{"compound": "ordered Sc0.75In0.25N", "space_group": "Pmmm, #47", "system": "neutral vacancy on the scandium sublattice (site 2 of 2), 32-atom cell, chemical potentials of the pure elements", "method": "LDA", "defect formation enthalpy ΔHf [eV]": 9.6}
{"compound": "LiNiSi", "space_group": "P63/mmc", "method": "r2SCAN", "crystal density [g/cm3]": 4.52, "atomization energy per atom [eV atom⁻¹]": 4.02, "DOS at the Fermi level [per eV per atom]": 0.33}
{"compound": "BaSn3", "space_group": "P63/mmc", "system": "compare: mixture", "method": "LDA against the same mixture", "energy above the competing phase assemblage in the local-density approximation [meV per atom]": -46}
{"compound": "CsCl-type BePd", "method": "r2SCAN", "E_f [eV atom⁻¹]": -0.6}
{"compound": "alpha-praseodymium metaborate", "system": "temperature: 300", "method": "Boltzmann equation in r2SCAN", "mean κ_lat at T = 300 K obtained by solving the phonon Boltzmann equation with r2SCAN force constants [W/mK]": 5.74, "minimum over directions of the r2SCAN lattice thermal conductivity (LTC) at 300 K [W/mK]": 3.35, "κL,max/κL,min (r2SCAN, 300 K)": 3.0, "mean phonon Γ/ω (r2SCAN, 300 K) [%]": 1.6, "fractional contribution of intermode tunnelling to κph at T = 300 K from the phonon Boltzmann equation in r2SCAN [%]": 7}
{"compound": "chalcopyrite copper iron selenide", "method": "r2SCAN", "crystal density [g/cm3]": 5.46, "atomization energy per atom [eV atom⁻¹]": 3.76, "lab value": "density = 5.45 g/cm³ (eskebornite, X-ray density)"}
{"compound": "ZrSiTe", "space_group": "I4/mmm", "method": "r2SCAN+rVV10", "E_f [eV atom⁻¹]": -0.8}
{"compound": "CsCl-type CaHg", "space_group": "Pm-3m", "method": "PBEsol", "c44 [GPa]": 31.22, "Hill-averaged Poisson ratio": 0.265, "speed of sound (longitudinal, polycrystalline) [km/s]": 3.094, "polycrystalline shear wave velocity [km/s]": 1.749, "θD from elastic constants [K]": 196.3}
{"compound": "SnMn2S4", "space_group": "Cmmm, #65", "method": "HSE06", "calculated direct band gap [eV]": 1.86}
{"compound": "WTaN", "space_group": "P3m1, #156", "method": "PET-OMat-S (machine-learned potential)", "E_f [eV atom⁻¹]": -0.4}
{"compound": "Ga2AlIn3Se6", "system": "ultrathin sheet", "method": "revTPSS", "reciprocal of the direction-averaged inverse hole effective mass [m0]": 2.703}
{"compound": "W2TiN3", "space_group": "P-6m2, #187", "method": "r2SCAN", "E_f [eV atom⁻¹]": -0.8}